Calculated properties

Q: What does DFT-r2SCAN give for a dilute Y impurity in L12 FeNi<sub>3</sub> (remark: it replaces Fe; with a chemical potential of -0.51 eV for the replaced atom)?
A: The heat of solution from its element is 0.41 eV.

Task: estimate the DFT-r2SCAN result for a dilute Pt solute in alpha-Zr in P63/mmc (remark: it replaces Zr).
Answer: heat of solution from its element -1.28 eV, heat of solution at saturation 1.24 eV, change of volume -14.0 Å³ per solute atom and strongest binding with a neighbouring vacancy 0.26 eV

Q: What does DFT-r2SCAN give for a dilute Co impurity in Ti<sub>3</sub>SiN<sub>2</sub> in P6<sub>3</sub>/mmc (remark: it replaces Si; with a chemical potential of -0.39 eV for the replaced atom)?
A: The heat of solution from its element is -0.01 eV.

Q: What does DFT-r2SCAN give for a dilute Ga impurity in ordered TiGe<sub>0.5</sub>Si<sub>0.5</sub> in P2<sub>1</sub>/m (remark: it replaces Ge; with a chemical potential of 0.0 eV for the replaced atom)?
A: The heat of solution from its element is 0.08 eV.

Task: estimate the DFT-r2SCAN result for a dilute S impurity in Ta<sub>4</sub>C<sub>3</sub>N in Pm-3m (remark: it replaces N; with a chemical potential of -1.7 eV for the replaced atom).
Answer: heat of solution from its element 0.78 eV

Q: What does DFT-r2SCAN give for a dilute W solute in hexagonal MnPtGa in P63/mmc (remark: it replaces Mn; with a chemical potential of -0.53 eV for the replaced atom)?
A: The heat of solution from its element is 1.32 eV.

Q: What does DFT-r2SCAN give for a dilute Cu impurity in calcium gallium nitride CaGaN in P4/nmm (remark: it replaces Ga; with a chemical potential of -0.5 eV for the replaced atom)?
A: The heat of solution from its element is 0.81 eV.